{"formula": "MnPt3Ni4", "sg": "P4/mmm, #123", "xc": "HSE06", "remark": "not the ground state", "total spin moment [μB per formula unit]": 8.76}
{"formula": "PtMn", "sg": "Pm-3m, #221", "xc": "AM05", "remark": "not the ground state", "total spin moment [μB per formula unit]": 4.44}
{"formula": "TaNb3Be4B4", "sg": "P42cm, #101", "xc": "r2SCAN", "total magnetic moment [μB per formula unit]": 0.00}
{"formula": "BaUMoO7", "sg": "Cmcm, #63", "xc": "r2SCAN+rVV10", "net moment per formula unit [μB]": 0.00}
{"formula": "Ge3C3Sb2", "sg": "P3, #143", "xc": "r2SCAN+rVV10", "magnetic moment [μB/formula unit]": 0.00}
{"formula": "CaCu2SnO4", "sg": "C2/m", "xc": "r2SCAN", "total spin moment [μB per formula unit]": 0.00}
{"formula": "AlV(OH)6", "sg": "P1, #1", "xc": "PBEsol", "remark": "the magnetic order is undecided", "magnetic moment per formula unit [μB]": 2.00}
{"formula": "HfSiO4", "sg": "I41/amd", "xc": "r2SCAN0", "magnetic moment [μB per formula unit]": 0.00}
{"formula": "Gd6Ga2CO", "sg": "Fm-3m, #225", "xc": "HSE06", "remark": "another spin order may be lower", "total magnetic moment [μB per formula unit]": 43.64}
{"formula": "SbS2", "sg": "C2/m, #12", "xc": "rev-vdW-DF2", "net moment [μB per formula unit]": 0.00}
{"formula": "AgCo4", "sg": "I4/m, #87", "xc": "BLYP", "remark": "another spin order may be lower", "net moment [μB/formula unit]": 6.49}
{"formula": "Zr4Co4Si7", "sg": "I4/mmm, #139", "xc": "r2SCAN", "total magnetic moment [μB/formula unit]": 0.00}
{"formula": "ZrTi2Ga4", "sg": "I4/mmm, #139", "xc": "r2SCAN", "net magnetic moment [μB per formula unit]": 0.00}
{"formula": "Cs4Mn3F12", "sg": "I4/mmm", "xc": "r2SCAN+U", "magnetic moment [μB/formula unit]": 0.00}
{"formula": "monoclinic GeAs", "xc": "optB86b-vdW", "magnetic moment [μB/formula unit]": 0.00}
{"formula": "Fe3Co4NiGa2", "sg": "R3m, #160", "xc": "PBEsol", "remark": "the magnetic order is undecided", "net moment [μB/formula unit]": 14.17}
{"formula": "CuAlGeSe4", "sg": "I-4, #82", "xc": "r2SCAN", "total magnetic moment [μB/formula unit]": 0.00}
{"formula": "CoFe", "sg": "Cmmm, #65", "xc": "PBE", "magnetic moment [μB/formula unit]": 4.23}
{"formula": "VMo2Ge", "sg": "P42/mmc, #131", "xc": "r2SCAN", "magnetic moment [μB/formula unit]": 0.00}
{"formula": "ZrVO4", "sg": "P2/c, #13", "xc": "HSE06", "net moment per formula unit [μB]": 0.00}
{"formula": "ZrTi3C4", "sg": "Pm-3m", "xc": "r2SCAN", "net moment [μB/formula unit]": 0.00}
{"formula": "U2In3Sn3", "sg": "Pmmm", "xc": "r2SCAN", "net moment [μB/formula unit]": 0.00}
{"formula": "NbOBr2", "sg": "P-1, #2", "xc": "rev-vdW-DF2", "net moment [μB per formula unit]": 0.00}
{"formula": "RbGd2AgS4", "sg": "Cmcm, #63", "xc": "r2SCAN+rVV10", "magnetic moment per formula unit [μB]": 0.00}